Simulation summary

r²SCAN gives calcium hafnium nitride (CaHf3N4) (R-3m) a net magnetic moment of 0.00 μB per formula unit. GGA-PBE predicts that Li2TiO3 (lithium metatitanate) (Cmcm) has a magnetic moment of 0.00 μB/formula unit. r²SCAN gives MgAlSiN3 (Cc) a net moment of 0.00 μB/formula unit. r²SCAN gives Li2PbO2 (Imm2) a total magnetic moment of 0.00 μB/formula unit. r²SCAN+rVV10 gives Ba2Zr3S8 (C2/m) a net moment of 0.00 μB/formula unit. r²SCAN+rVV10 gives FeIn2Se3S (P-1) a total magnetic moment of 0.00 μB per formula unit. r²SCAN gives the Co-Pt-Ni compound Co2Pt2Ni3 (P-1) (remark: another spin order may be lower) a total magnetic moment of 7.03 μB/formula unit. GGA-PBEsol gives Ti4CoIr3 (Cmmm) (remark: another spin order may be lower) a total spin moment of 1.21 μB/formula unit. r²SCAN gives Rh3AgSn2 (P-3m1) a net moment of 0.00 μB/formula unit. HSE gives Ba3WO6 (tribarium tungstate) (Fm-3m) a magnetic moment of 0.00 μB/formula unit. PBE0 predicts that Na2Ca3Si3O10 (C2/c) has a total magnetic moment of 0.00 μB per formula unit. r²SCAN gives the La-Pd-Au compound LaPd2Au4 (I4/mmm) a total spin moment of 0.00 μB per formula unit. r²SCAN gives the Nb-Rh compound NbRh (Pmma) a magnetic moment per formula unit of 0.00 μB. GGA-PBEsol gives green phase Er211 (remark: in its own antiferromagnetic order; 4f moments left out) a total spin moment of 0.00 μB per formula unit. r²SCAN+rVV10 gives Ba4LaO5 (I4) a total spin moment per formula unit of 0.00 μB. GGA-PBEsol predicts that MnRu5Co6 (Cmmm) (remark: another spin order may be lower) has a total spin moment per formula unit of 0.99 μB.